Compound & Symmetry & Theory & Result \\
\hline
tetragonal CuLi$_{2}$S$_{2}$ & I$\bar{4}$ & PET-OMAD-S (machine-learned potential) & unit cell volume 322.6 Å³; number of atoms in the cell 20 \\
monoclinic Ta$_{16}$ZnBa$_{7}$O$_{48}$ & Cm & B3LYP & volume of the unit cell (Z = 2) 2297 Å³ \\